DFT-r2SCAN gives Cu2HgSiSe4 [Pmn21] a maximum longitudinal piezoelectric stress coefficient of 0.24 C/m2, an effective d<sub>33</sub> along the optimum direction of 3.5 pC/N, a maximum shear piezoelectric response d<sub>shear</sub> of 9.4 pC/N, an abs(d<sub>h</sub>) of 0.7 pC/N, a largest longitudinal piezoelectric voltage constant of 23.8 mV m/N and a square of the maximum thickness-mode electromechanical coupling factor of 0.4 %. MACE-MPA-0 (machine-learned potential) gives WCoCu4 [F-43m] a V/N of 11.9 A^3/atom. DD-RSH-CAM predicts that Zr on Y's site in YAgMgF6 [P42nm] has an ε(0/+) − E<sub>v</sub> of 6.81 eV, an E<sub>c</sub> − ε(0/+) of 1.97 eV, an ε(−/0) − E<sub>v</sub> of 7.65 eV and an E<sub>c</sub> − ε(−/0) of 1.14 eV. DFT-r2SCAN predicts that Al<sub>2</sub>GaPtLa [I4mm] has a 400–700 nm absorption cross section per volume of a sphere in water in the small-particle limit of 17 μm²/μm³ and a 700–1350 nm absorption cross section per volume of a sphere in water in the small-particle limit of 5.1 μm²/μm³.